Computed values

With PBEsol+DMFT, we obtain for a CrAl12(001) slab in Im-3 (7.5 Å thick film) an electronic heat capacity coefficient γ of 28.50 mJ/(mol K²).

Calculations on Ni2Se3 in R-3m (on the lattice of Pd2Se3) with PBEsol+DMFT yield an electronic heat capacity coefficient γ of 8.920 mJ/(mol K²).

Calculations on Hf4PdCu in Cmmm with PBEsol+DMFT yield an electronic heat capacity coefficient γ of 6.348 mJ/(mol K²).

Calculations on V4C3O in Cmmm with PBEsol+DMFT yield an electronic heat capacity coefficient γ of 11.616 mJ/(mol K²).

Calculations on Hf4Fe4Cu2Rh2AlIn3 in Fmm2 ((001) biaxial strain, ε = -1%) with PBEsol+DMFT yield an electronic heat capacity coefficient γ of 46.90 mJ/(mol K²).

Calculations on Ti3VRh4 in I4/mmm with PBEsol+DMFT yield an electronic heat capacity coefficient γ of 43.328 mJ/(mol K²).

With PBEsol+DMFT, we obtain for a Fe3Al2(100) slab in Fdd2 (4.3 Å thick film) (remark: doubtful: the cell's symmetry or starting geometry may have kept it from a lower structure) an electronic heat capacity coefficient γ of 57.10 mJ/(mol K²).

With PBEsol+DMFT, we obtain for MnAl2Ge in Cmcm (+3% biaxial strain in the (010) plane) an electronic heat capacity coefficient γ of 5.892 mJ/(mol K²).

With PBEsol+DMFT, we obtain for Zr3NbS8 in R-3m an electronic heat capacity coefficient γ of 13.40 mJ/(mol K²).

With PBEsol+DMFT, we obtain for W2CoPt in Pmmm an electronic heat capacity coefficient γ of 12.708 mJ/(mol K²).

Calculations on CoRu5Sn6 in C2/m (-2.4% biaxial strain in the (001) plane) with PBEsol+DMFT yield an electronic heat capacity coefficient γ of 65.17 mJ/(mol K²).

With PBEsol+DMFT, we obtain for NbNi2Si in Fm-3m an electronic heat capacity coefficient γ of 5.216 mJ/(mol K²).